Calculations on Bi4Pd3Ce3 [I-43d, #220] with r²SCAN+rVV10 yield a log moment slope with log volume of 1.62 and a hydrostatic bulk modulus of 73.8 GPa.
With r²SCAN+U, we obtain for Co2BiNaF8 [Cmmm, #65] a largest spin moment within a sphere of 2.64 μB.
Calculations on Zn3P2S8 [P-4n2, #118] with r2SCAN meta-GGA yield a highest polar longitudinal frequency of 629 cm-1.
Calculations on Hf2N2S [P6_3/mmc, #194] (600 K) with r2SCAN meta-GGA yield a cubic forces at classical thermal displacements percent of harmonic of 18, a four phonon percent of heat carrying phonons scattering of 7 and a tunnelling percent of conductivity of 2.
With r²SCAN+rVV10 with HSE06 band edges, we obtain for Fm-3m MgO(100) deposited on F-43m YNiSb(100) a valence offset (film less substrate) of -3.88 eV and a conduction offset (film less substrate) of 2.41 eV.
With SevenNet-l3i5 (machine-learned potential), we obtain for SnZrTiS6 [R-3, #148] (R-3 ordering, 0% unlike pairs) (remark: doubtful: it includes the strain energy of another functional's geometry) a formation energy of -1.03 eV per atom.
Calculations on ScGa2AlN4 [P-4m2] with PBE0 yield a calculated band gap of 4.21 eV.
Calculations on ZnK2GeTe4 [I-42m, #121] with r²SCAN+rVV10 shifted to the HSE06 gap yield a refractive index at long wavelengths of 2.72, an electronic permittivity of 7.37, a refractive index at 589 nm of 3.38, a birefringence at long wavelengths of 0.353, a birefringence at 589 nm of 0.514 and an onset of direct absorption at 1 per μm of 1.87 eV.
Calculations on free holes in BaZn3V2O10H2 [R-3m, #166] with r²SCAN + spin-orbit coupling yield a highest power factor over relaxation time (300 K) of 15 ×10¹⁰ W/(m K² s), a highest power factor over relaxation time (600 K) of 27 ×10¹⁰ W/(m K² s) and a highest power factor over relaxation time (900 K) of 33 ×10¹⁰ W/(m K² s).
With r²SCAN+U, we obtain for neltnerite (Mn6CaSiO12) an electron density of states mass of 3.2 m_e, an effective density of conduction states at 300 K of 1.5e+20 per cm³, a distance to the next conduction band of its spin of 0.00 eV, a distance to the conduction bottom of the other spin of 1.78 eV, a hole mass of 3.0 m_e and a hole density of states mass of 2.3 m_e.
With r2SCAN meta-GGA, we obtain for Zn3Rh4Sb [I4/mmm, #139] a bulk modulus of 194 GPa.
With r2SCAN meta-GGA, we obtain for Fe10Re2Dy [Immm, #71] a formation energy of 0.01 eV per atom.
Calculations on Sn2CaBaO6 [Pmn2_1, #31] with r2SCAN meta-GGA (remark: without LO-TO splitting) yield a highest zone-center phonon of 736 cm⁻¹.
Calculations on Cs2AgCl7 [I4/mmm] (+1.6% uniaxial strain along [001]) with r2SCAN meta-GGA yield an energy relative to the unstrained cell of 0.858 meV/atom and a uniaxial stress, positive in tension of 0.530 GPa.
Calculations on Fm-3m CaF2(110) deposited on Pnma YAlO3(001) with r²SCAN+rVV10 with HSE06 band edges yield a valence offset (film less substrate) of -3.42 eV and a conduction offset (film less substrate) of -1.28 eV.
Calculations on Sn3NiY3Ge2 [P-62m, #189] with r2SCAN meta-GGA yield an electrons per atom (filled shells, Y 4d) of 2.1, a band centre from the Fermi level (filled shells, Y 4d) of -2.70 eV, an electrons per atom (filled shells, Ni 3d) of 9.0, a band centre from the Fermi level (filled shells, Ni 3d) of -2.01 eV, an electrons per atom (filled shells, Sn 5s) of 1.4 and a band centre from the Fermi level (filled shells, Sn 5s) of -7.75 eV.
Calculations on CuTiB [P-3m1, #164] with r2SCAN meta-GGA (remark: doubtful: the average over energy may be far from the value at the Fermi level itself, and can even change the other way) yield a density of states within about 0.2 eV of the Fermi level of 0.435 states/eV per atom.
Calculations on cubic perovskite NiCaH3 with r2SCAN meta-GGA yield a magnetic moment of 0.00 μB per atom.
Calculations on GaMg2AgSe4 [I-42m, #121] with BEEF-vdW (remark: doubtful) yield a hole mass (harmonic mean over directions) of 0.493 m_e.
With r2SCAN meta-GGA, we obtain for cubic perovskite EuCsF3 a bulk modulus of 46 GPa.
With r2SCAN meta-GGA, we obtain for PtScSi3 [P2/m, #10] a calculated band gap with spin-orbit coupling of 0.00 eV.
With r2SCAN meta-GGA, we obtain for IrRb2Te3O12 [C2/m, #12] an effective density of valence states at 300 K of 5.9e+19 per cm³, a distance to the next valence band of its spin of 0.86 eV and a distance to the valence top of the other spin of 0.25 eV.
With LAK, we obtain for WCaO4 [I4_1/amd, #141] a calculated smallest direct gap of 4.942 eV.
With r2SCAN meta-GGA, we obtain for CrHo3B7 [Cmcm, #63] a bulk modulus of 172 GPa.